Computed values

compound & space group & functional & result \\
\hline
OsRuAs₄ & P2/m, no. 10 & MACE-MPA-0 (machine-learned potential) & conventional cell volume 103.0 Å³; number of formula units Z 1; volume per atom 17.16 Å³ \\
BaPbSe₂ & R-3m, no. 166 & optB88-vdW & conventional cell volume (hexagonal axes, 12 atoms) 402.1 Å³ \\
C₁₇H₁₅ClO & P-1, no. 2 & r²SCAN+rVV10 & conventional cell volume 637.8 Å³; number of atoms in the cell 68; volume per atom 9.380 Å³ \\
ZrMoTe₄ & Pmn2₁, no. 31 & rev-vdW-DF2 & conventional cell volume 333.5 Å³; number of formula units Z 2 \\
HfP₂ & P6/mmm, no. 191 & LDA & conventional cell volume 46.15 Å³; number of formula units Z 1; volume per atom 15.38 Å³ \\
BaS2 & C2/c & WC & conventional cell volume 342.8 Å³; number of formula units Z 4 \\
Sc₆Fe₁₆Ga₇As & Fm-3m, no. 225 & r²SCAN & conventional cell volume (120 atoms) 1778 Å³; volume per atom 14.82 Å³ \\
PdIn2 & I4/mcm & r²SCAN & conventional cell volume 246.0 Å³; number of formula units Z 4 \\